| compound | symmetry | case | functional | remark | result | measured |
|---|---|---|---|---|---|---|
| NaEuS<sub>2</sub> | R-3m, No. 166 | - | r²SCAN | - | shear modulus 26.3 GPa; Young's modulus 65.2 GPa; Poisson ratio 0.24; density 4.17 g/cm³; hydrostatic bulk modulus 40.7 GPa; universal anisotropy index 0.41 | - |
| B2 cobalt monoaluminide | Pm-3m, No. 221 | double counting: fixed, bands: pbesol, kelvin: 600 | PBEsol+DMFT at 600 K with a fixed double counting | - | magnetic ions' share of the states at the poorer edge of the gap by DMFT, taken as 0 if there is no gap or a wide band sets it 0.00 % | - |
| ErScO<sub>2</sub> | R-3m, No. 166 | - | r²SCAN | - | calculated band gap 0.00 eV | - |
| strontium zinc oxysulfide | P6<sub>3</sub>mc, No. 186 | at T = 300 K | r²SCAN | - | frequency below which heat is carried in 100 nm grains (50%) 79 cm-1; frequency below which heat is carried in 100 nm grains (90%) 184 cm-1 | - |
| Ti<sub>3</sub>Mo<sub>2</sub>Zn | Cmmm, No. 65 | - | WC | doubtful: it includes the strain energy of another functional's geometry | formation energy -0.18 eV per atom | - |
| Al4SiC4 | P63mc | interstitial C | r²SCAN with HSE06 band edges | further charges may be stable | transition level above valence band (+4/+1) 0.45 eV; transition level below conduction band (+4/+1) 1.49 eV; transition level above valence band (+1/0) 1.11 eV; transition level below conduction band (+1/0) 0.83 eV; transition level above valence band (0/-2) 1.30 eV; transition level below conduction band (0/-2) 0.64 eV | - |
| Ba<sub>2</sub>CuO<sub>3</sub> | Immm, No. 71 | - | r²SCAN+U | - | density 6.27 g/cm³; energy above competing phases -24 meV/atom | - |
| Ta<sub>2</sub>MoCo | Fm-3m, No. 225 | - | r²SCAN | - | interband ε2 (0.5 eV) 13; interband ε2 (0.75 eV) 18; interband ε2 (1 eV) 20; interband ε2 (1.25 eV) 29; interband ε2 (1.5 eV) 35; interband ε2 (2 eV) 32 | - |
| Sr<sub>2</sub>PCl | R-3m, No. 166 | - | GGA-PBEsol | - | bulk modulus 34 GPa | - |
| BaMg5Zn2 | Immm | - | r²SCAN | - | absorption of a small sphere in water (400 to 700 nm) 17 μm²/μm³; absorption of a small sphere in water (700 to 1350 nm) 4.3 μm²/μm³ | - |
| InTa<sub>7</sub>O<sub>19</sub> | P-6c2, No. 188 | - | r²SCAN | - | rms displacement along one axis at 298 K (In) 0.092 Å; rms displacement along one axis at 298 K (Ta) 0.063 Å; rms displacement along one axis at 298 K (O) 0.087 Å | - |
| CuIn<sub>0.25</sub>Ga<sub>0.75</sub>Se<sub>2</sub> | I-42d, No. 122 | statistically disordered mixed crystal | HSE06 | - | calculated band gap with spin-orbit coupling 1.15 eV; calculated gap bowing 0.13 eV | undoped CuIn0.25Ga0.75Se2 (alloy, chalcopyrite, I-42d): band gap 1.46 eV |
| LaY2In | Imm2 | - | r²SCAN | - | mean Bader charge (La) 0.46 e; mean Bader charge (Y) 0.76 e; mean Bader charge (In) -1.97 e | - |
| YRh<sub>2</sub>Zn | P4/mmm, No. 123 | - | r²SCAN | - | volume 16.3 Å³ per atom | - |
| (211) AgGa<sub>3</sub> surface | Pm-3m, No. 221 | - | r²SCAN | - | surface energy 0.37 J/m² | - |
| TlMoHBr<sub>6</sub> | C2, No. 5 | - | r²SCAN+U+rVV10 | - | mean Bader charge (Tl) 0.85 e; mean Bader charge (Mo) 1.55 e; mean Bader charge (H) 0.29 e; mean Bader charge (Br) -0.45 e | - |